Computed values

r2SCAN+D4 gives 3R-MoS₂ a shear modulus of 38 GPa and an E of 92 GPa. In the lab, MoS2 (phase not stated) shows a Young's modulus of 270 GPa (single and few-layer). DFT-r2SCAN gives hexagonal Ni₂HfSi in P6₃/mmc a N(EF) including spin-orbit coupling of 0.68 per eV per atom and an E_coh with spin-orbit coupling of 5.71 eV per atom. DFT-PBEsol predicts that Mg2Rh3Sb in R-3m has a formation energy from the elements of -0.4 eV per atom. DFT-r2SCAN gives orthorhombic VFe₂B₄ in Immm a plasma energy of 2.56 eV, a root-mean-square Fermi velocity of 2.30 ×10⁵ m/s, an interconnect figure of merit ρλ of 18.6 ×10⁻¹⁶ Ω m², a lowest free-carrier plasma energy of 2.05 eV, a highest plasma frequency ωp in any direction of 3.04 eV and a figure of merit ρλ along the optimal transport axis of 13.2 ×10⁻¹⁶ Ω m². DFT-r2SCAN predicts that the (001) facet of trirutile CrTa₂O₆ in P4₂/mnm (terminated by a half-occupied layer of CrO₂, with TaO₂ beneath) has an azimuthally averaged tensile surface stress of -1.6 N/m. DFT-r2SCAN gives Ba2HoReO6 in Fm-3m a total mag. moment w/o 4f contribution of 0.00 μB per formula unit. DFT-r2SCAN gives Sr2Ir3Sb4 in Fmmm a real dielectric function ε1(633 nm) of 12 and an imaginary relative permittivity (2nk) at 633 nm of 19. PET-OMAD-S (machine-learned potential) gives orthorhombic ScGa₂N₃ in Imm2 a frequency of the lowest Γ-point optical mode (negative values denote imaginary frequencies) of 162.4 1/cm. DFT-r2SCAN predicts that Nb4C2BiAs in P-6m2 has a Fermi-level density of states of 0.42 per eV per atom. r2SCAN+rVV10 predicts that monoclinic Rb₂Cu₂PdBr₆ in C2/m has an energy separation between the two highest valence bands of 0.03 eV. HISS gives a (100) film of Mg3Hf2TiN6 (about 13 Å thick (on the ordered crystal's own axes), with Ca for the outermost Mg) a theoretical Eg (direct) of 2.338 eV. DFT-r2SCAN predicts that TaAlB in Cmcm has an imaginary dielectric function ε2 (interband only) at 3 eV of 20 and an imaginary dielectric function ε2 (interband only) at 5 eV of 15. r2SCAN+rVV10 predicts that hexagonal Yb₃Si₅(101̄0)/hexagonal CdS(101̄0) (remark: this method failed a lab check: work of separation) has an interfacial work of separation of 1.32 J/m^2. DFT-HSE06 gives As at the Nb position (As_{Nb}) in rhombohedral LiNbO₃ in R3c a transition level ε(+4/0) measured from the VBM of 1.34 eV, a transition level ε(+4/0) measured down from the CBM of 3.79 eV, a transition level ε(0/-2) measured from the VBM of 3.70 eV and a transition level ε(0/-2) measured down from the CBM of 1.42 eV. DFT-r2SCAN gives monoclinic TlCrAsO₆ in C2 an onset of opposite-spin states below the top of the valence band of 1.22 eV and an energy separation between the spin-up and spin-down conduction band minima of 0.38 eV. HSE06 + SOC predicts that tetragonal CdIn₂GeN₄ in I4̄2m has a Seebeck coefficient along a at zero doping and T = 900 K of -498 μV K⁻¹ and a Seebeck coefficient along c at zero doping and T = 900 K of -523 μV K⁻¹. DFT-r2SCAN predicts that Ag5ZnAl in Cmcm has an energy width ΔE of the hyperbolic window of 0.00 eV and a ⟨ε2^inter⟩ (800–2500 nm) of 42. r2SCAN+rVV10 predicts that K2Sc2TeS6 in C2/m has a bulk modulus B0 of 42 GPa. DFT-r2SCAN gives tetragonal Ba₂ZnIn₄Ga₃ in P4̄m2 an unscreened plasma energy of the conduction electrons of 3.95 eV, a minimum principal-axis bare plasma energy ħω_p,min of 2.63 eV, an energy of the lowest plasmon mode of 11.13 eV, a quasi-static Q_LSPR (−ε1/ε2) at 633 nm of 0.03, a solar absorptance at zero transmittance of 38 % and a light transmittance τv of a 10 nm layer of 17 %. N12 predicts that cubic NaYRuH₆ in F4̄3m has a frequency of the lowest Γ-point optical mode (negative values denote imaginary frequencies) of 174.4 1/cm, a mean electronic dielectric constant ε∞ of 5.424, a n_avg (long-wavelength limit, mean over directions) of 2.329 and a refractive index difference ne − no of 0.000. DFT-r2SCAN predicts that tetragonal Sr₂PdH₆ in I4/mmm has an average net Bader charge per Sr atom of 1.49 e, an average net Bader charge per Pd atom of -0.14 e and an average net Bader charge per H atom of -0.47 e. DFT-r2SCAN predicts that cubic Na₁₂Mg₈GeTe₁₂ in Im3̄ has a mass per unit volume of 3.53 g/cc, an energy above the convex hull of competing phases of 70 meV/atom and a cohesive energy of the solid of 2.72 eV per atom. r2SCAN+rVV10 predicts that Au(001) on PtSi(011) (MnP structure) has an interfacial work of separation of 2.40 J/m^2, an adhesion energy Wad (capped at twice the metal's surface energy) of 2.40 J/m^2, an angle of contact of 44 deg and an interface distance d_int of 1.86 angstrom. DFT-r2SCAN predicts that tetragonal K₂(O₂)Cl in I4/mmm has a shortest O–O bond length of 1.33 angstrom, a minimum potassium–oxygen bond distance d_min of 2.86 angstrom and a minimum potassium–chlorine bond distance d_min of 3.22 angstrom.